Simulation summary

We ran r²SCAN on SrZnF₄ [Cmcm] and found that its unit cell volume (24 atoms) is 339.0 Å³ and its volume per atom is 14.13 Å³.

We ran PET-OMAD-S+D3(BJ) (machine-learned potential) on BaCdOTe [P6₃mc] and found that its unit cell volume (Z = 2) is 210.5 Å³.

When Li₂TiS₃ [C2/m] is calculated with rev-vdW-DF2, the unit cell volume (24 atoms) is 389.8 Å³.

We ran Tersoff (force field) on Si5C3 [I-42m] and found that its unit cell volume (Z = 2) is 199.4 Å³.

We ran r²SCAN on Ti₂RhNiAg₂Al₂ [Fmm2] and found that its unit cell volume is 964.1 Å³ and its number of formula units Z is 8.

When PdCd [Pm-3m] is calculated with rSCAN, the unit cell volume is 33.93 Å³ and the number of formula units Z is 1.

When In₂Al₂P₃As [P3m1] is calculated with GFN1-xTB (tight binding), the unit cell volume is 189.6 Å³ and the number of formula units Z is 1.

When BeAg₂IBr₃ [Cm] is calculated with PET-OMAD-S (machine-learned potential), the unit cell volume (Z = 2) is 416.4 Å³.

When Li2CuTaSe4 [P-42m] is calculated with r²SCAN, the unit cell volume is 221.5 Å³ and the number of formula units Z is 1.

We ran HSE on Cr3Si-type V₃Ge and found that its unit cell volume (Z = 2) is 105.0 Å³.

When YHS [P-6m2] is calculated with r2SCAN+D4, the unit cell volume is 45.06 Å³ and the number of formula units Z is 1.

When GaSnBi2 [Fm-3m] is calculated with HSE12s+SOC, the unit cell volume is 449.5 Å³ and the number of atoms in the cell is 16.

When Fe₃Pt₂Ni₅ [P4/mmm] is calculated with GGA-PBEsol, the unit cell volume is 117.4 Å³ and the number of atoms in the cell is 10.

When Li2WO4 [R-3] is calculated with vdW-DF2, the unit cell volume (hexagonal axes) is 1792 Å³, the number of formula units Z is 18 and the volume per atom is 14.22 Å³.

We ran HSE on Li₃NbV₂Co₃Al₃ [Imm2] and found that its unit cell volume (24 atoms) is 286.7 Å³.

We ran r²SCAN on Lu₂H₃As₃O₉ [Pnma] and found that its unit cell volume is 796.3 Å³, its number of formula units Z is 4 and its volume per atom is 11.71 Å³.

When TaCo [Pmma] is calculated with SevenNet-l3i5 (machine-learned potential), the unit cell volume is 172.4 Å³ and the number of formula units Z is 6.

When Sc₄GeTe₄ [R-3m] is calculated with r²SCAN, the unit cell volume (hexagonal axes) is 752.8 Å³, the number of formula units Z is 3 and the volume per atom is 27.88 Å³.

We ran r²SCAN on TlAgBe2Te4 [I-4] and found that its unit cell volume is 449.8 Å³ and its number of atoms in the cell is 16.

We ran GGA-PBEsol on NaTaO₃ [R-3] and found that its unit cell volume (hexagonal axes, 30 atoms) is 387.2 Å³.

When Ca3Ce2PaP6 [C2/m] is calculated with r²SCAN, the unit cell volume (24 atoms) is 594.5 Å³.

When LiNO₃ [R-3c] is calculated with rev-vdW-DF2, the unit cell volume (hexagonal axes) is 287.4 Å³, the number of atoms in the cell is 30 and the volume per atom is 9.580 Å³.

When Mg4Ni2PtO8 [Pmmm] is calculated with r2SCAN+U, the unit cell volume (15 atoms) is 151.3 Å³ and the volume per atom is 10.09 Å³.

We ran HSEsol on LaTaAs [P4/nmm] and found that its unit cell volume is 133.2 Å³ and its number of atoms in the cell is 6.